HgCdTe2 in Pmn2_1, No. 31
functional: r2SCAN + spin-orbit coupling
remark: The undoped crystal's own electrons and holes change the coefficient by 10 μV/K or more up to 10¹⁸ per cm³ at 300 K, up to 10¹⁹ at 600 K and up to 10²⁰ at 900 K, and the second set's often at heavier doping and lower temperature too. Those values, of which some even have their sign reversed, hang on the gap, and on giving electrons and holes the same relaxation time. r2SCAN usually makes a gap too narrow. HSE06 gives these bands a gap of 0.45 eV
intrinsic Scc(300 K): -194 uV/K
intrinsic Scc(600 K): -127 uV/K
intrinsic Scc(900 K): -106 uV/K

MnPtTeO6 in P-31c, No. 163, at 300 K
functional: r2SCAN+U
lattice thermal conductivity: 13 W/m-K
lattice thermal conductivity without isotope scattering: 13 W/m-K
polycrystalline lattice thermal conductivity (100 nm grain size): 7.5 W/m-K
phonon thermal diffusivity: 5.1 mm²/s
ρc_v: 2.57 MJ/(m³ K)
anharmonic linewidth/frequency (heat-capacity-weighted, %): 0.81

Ti2V(PO4)3 in R-3c, No. 167
functional: r2SCAN+U
net spin moment: 0.11 μ_B/atom

BaCaMgSbP in Cmc2_1, No. 36, p-type transport
functional: r2SCAN + spin-orbit coupling
remark: The undoped crystal's own electrons and holes change the coefficient by 10 μV/K or more up to 10¹⁸ per cm³ at 900 K, and the second set's often at heavier doping and lower temperature too. Those values hang on the gap, and on giving electrons and holes the same relaxation time. r2SCAN usually makes a gap too narrow. HSE06 gives these bands a gap of 1.19 eV
largest ratio of power factor to scattering time at 300 K: 7.0 ×10¹⁰ W/(m K² s)
largest ratio of power factor to scattering time at 600 K: 16 ×10¹⁰ W/(m K² s)
largest ratio of power factor to scattering time at 900 K: 27 ×10¹⁰ W/(m K² s)